DFT results

We ran r2SCAN on RhCaBa₃O₆ [R-3c] and found that its Ba-projected mean phonon frequency is 106 1/cm, its Ca-projected mean phonon frequency is 243 1/cm, its Rh-projected mean phonon frequency is 242 1/cm and its O-projected mean phonon frequency is 351 1/cm.

When Ga₃Zn₄La [P4/mmm] is calculated with r2SCAN, the free-carrier plasma frequency is 5.40 eV, the Fermi-surface rms average of vF is 9.36 ×10⁵ m/s, the ρ0λ product is 16.5 ×10⁻¹⁶ Ω m², the lowest plasma frequency ωp is 4.21 eV, the maximum plasma frequency is 5.91 eV and the ρ0λ along the best axis is 14.2 ×10⁻¹⁶ Ω m².

When TcMg₂NaN₄ [Pmn2₁] is calculated with r2SCAN, the 11 component of the elastic stiffness tensor in Voigt notation is 163 GPa, the 12 component of the elastic stiffness tensor in Voigt notation is 93.5 GPa, the 13 component of the elastic stiffness tensor in Voigt notation is 74.9 GPa, the 22 component of the elastic stiffness tensor in Voigt notation is 154 GPa, the 23 component of the elastic stiffness tensor in Voigt notation is 55.3 GPa and the 33 component of the elastic stiffness tensor in Voigt notation is 138 GPa.

We ran r2SCAN-L on Au₄ScCa₃ [P4/mmm] ((001) in-plane biaxial strain of -4.5%) and found that its density of states within about 0.2 eV of the Fermi energy is 0.678 states/eV per atom.